Computed values

Calculations on copper with GGA-PBEsol yield a unit cell volume of 45.22 Å³ and a number of atoms in the cell of 4.

With HSE, we obtain for IrTi2 (I4/mmm) a unit cell volume (6 atoms) of 90.54 Å³.

With r²SCAN, we obtain for thenardite-type cadmium orthosilicate a unit cell volume (Z = 8) of 700.6 Å³ and a volume per atom of 12.51 Å³.

Calculations on chromium sulfide chloride (I41/a) with r²SCAN+rVV10 yield a unit cell volume (Z = 16) of 942.7 Å³ and a volume per atom of 19.64 Å³.

With GGA-PBEsol, we obtain for NiRuSi4 (R-3m) a unit cell volume (hexagonal axes) of 250.3 Å³ and a number of formula units Z of 3.

Calculations on GeSi4Sn (Imm2) with GFN1-xTB (tight binding) yield a unit cell volume (Z = 2) of 286.3 Å³.

Calculations on FeLiPt2 (Cmmm) with r²SCAN yield a unit cell volume (8 atoms) of 107.6 Å³.

With SevenNet-0 (machine-learned potential), we obtain for As2CrTa (P-3m1) (remark: doubtful: it relaxed to a cell whose proportions differ from the given one's by over 8%) a unit cell volume (4 atoms) of 68.83 Å³.

With r²SCAN, we obtain for GeO6TeZn (P42nm) a unit cell volume (Z = 2) of 187.4 Å³.

Calculations on AlNi2Sr2 (Immm) with GGA-PBEsol yield a unit cell volume (10 atoms) of 223.5 Å³ and a volume per atom of 22.35 Å³.

With GGA-PBEsol, we obtain for FeK4O12OsRu2 (R3m) (remark: doubtful) a unit cell volume (hexagonal axes) of 703.3 Å³ and a number of formula units Z of 3.

Calculations on Rb2LiVS4 (Fddd) with r²SCAN+rVV10 yield a unit cell volume of 1736 Å³ and a number of formula units Z of 8.

Calculations on GeLi2PbS4 (I-42m) with PET-OMat-S (machine-learned potential) yield a unit cell volume of 341.8 Å³ and a number of formula units Z of 2.

Calculations on BeNaSb (P63/mmc) with GGA-PBEsol yield a unit cell volume of 136.4 Å³, a number of formula units Z of 2 and a volume per atom of 22.73 Å³.

With r²SCAN, we obtain for Cr2Ge4Sc2V (Pnma) a unit cell volume (Z = 4) of 589.0 Å³.

Calculations on Br6CsKMo (F-43m) with PET-OMat-S (machine-learned potential) yield a unit cell volume (Z = 4) of 1285 Å³ and a volume per atom of 35.70 Å³.

Calculations on Cu6Pt (R-3m) with PET-MAD-S 1.6 (machine-learned potential) yield a unit cell volume (hexagonal axes) of 256.2 Å³ and a number of atoms in the cell of 21.

Calculations on rock-salt calcium telluride with r²SCAN yield a unit cell volume of 259.8 Å³ and a number of formula units Z of 4.

With r²SCAN, we obtain for Cs5P5Se12 (P-4) a unit cell volume (44 atoms) of 1533 Å³.

Calculations on Ag2GeHgS3Te (P1) with r²SCAN+rVV10 yield a unit cell volume of 194.6 Å³ and a number of atoms in the cell of 8.

Calculations on AcLiO12P4 (C2/c) with r²SCAN yield a unit cell volume of 976.3 Å³ and a number of atoms in the cell of 72.

Calculations on Pb2S4SnZn (C2/m) with PET-OMat-S (machine-learned potential) (remark: doubtful: it relaxed to a cell whose proportions differ from the given one's by over 8%) yield a unit cell volume (Z = 2) of 410.2 Å³ and a volume per atom of 25.64 Å³.

Calculations on Mg7O8Zn (P4/mmm) with r²SCAN yield a unit cell volume of 149.6 Å³ and a number of formula units Z of 1.

With r²SCAN, we obtain for CdRhScZn3 (R3m) a unit cell volume (hexagonal axes) of 281.0 Å³, a number of formula units Z of 3 and a volume per atom of 15.61 Å³.